First-principles data

[r2SCAN] tetragonal Mg₄Y [I4/m]: imaginary part of the dielectric constant due to interband transitions at 0.5 eV = 79, imaginary part of the dielectric constant due to interband transitions at 0.75 eV = 91, imaginary part of the dielectric constant due to interband transitions at 1 eV = 48, imaginary part of the dielectric constant due to interband transitions at 1.25 eV = 36, imaginary part of the dielectric constant due to interband transitions at 1.5 eV = 21, imaginary part of the dielectric constant due to interband transitions at 2 eV = 19
[r2SCAN] NbRuB [P-62m]: imaginary part of the dielectric constant due to interband transitions at 0.5 eV = 47, imaginary part of the dielectric constant due to interband transitions at 0.75 eV = 29, imaginary part of the dielectric constant due to interband transitions at 1 eV = 19, imaginary part of the dielectric constant due to interband transitions at 1.25 eV = 21, imaginary part of the dielectric constant due to interband transitions at 1.5 eV = 23, imaginary part of the dielectric constant due to interband transitions at 2 eV = 31
[r2SCAN] Ti2Ta2In [I4/mmm]: imaginary part of the dielectric constant due to interband transitions at 0.5 eV = 35, imaginary part of the dielectric constant due to interband transitions at 0.75 eV = 23, imaginary part of the dielectric constant due to interband transitions at 1 eV = 31, imaginary part of the dielectric constant due to interband transitions at 1.25 eV = 30, imaginary part of the dielectric constant due to interband transitions at 1.5 eV = 35, imaginary part of the dielectric constant due to interband transitions at 2 eV = 21
[r2SCAN+rVV10] Ba2Au3InSb4 [P-4m2]: imaginary part of the dielectric constant due to interband transitions at 0.5 eV = 26, imaginary part of the dielectric constant due to interband transitions at 0.75 eV = 16, imaginary part of the dielectric constant due to interband transitions at 1 eV = 16, imaginary part of the dielectric constant due to interband transitions at 1.25 eV = 18, imaginary part of the dielectric constant due to interband transitions at 1.5 eV = 18, imaginary part of the dielectric constant due to interband transitions at 2 eV = 15